{"formula": "SnGe3Se4", "sg": "Pm", "xc": "r2SCAN+rVV10 and r2SCAN", "hole Fröhlich coupling constant": 0.504, "hole polaron binding energy [meV]": 12, "hole polaron effective mass [mₑ]": 0.47, "mean longitudinal optical phonon energy [meV]": 23}
{"formula": "Mo1 Se2 Te4 W2", "sg": "#156", "xc": "r2SCAN+rVV10 and r2SCAN", "hole Fröhlich coupling constant": 0.069, "hole polaron binding energy [meV]": 2.0, "mean longitudinal optical phonon energy [meV]": 29}
{"formula": "Ti(AsO4)F", "sg": "C2/c", "xc": "r2SCAN", "hole Fröhlich coupling constant": 5.05, "hole polaron binding energy [meV]": 427, "hole polaron effective mass [mₑ]": 15, "mean longitudinal optical phonon energy [meV]": 79}
{"formula": "Au1 Li3 S2", "sg": "#72", "xc": "r2SCAN", "hole Fröhlich coupling constant": 1.14, "hole polaron binding energy [meV]": 57, "hole polaron effective mass [mₑ]": 0.57, "mean longitudinal optical phonon energy [meV]": 50}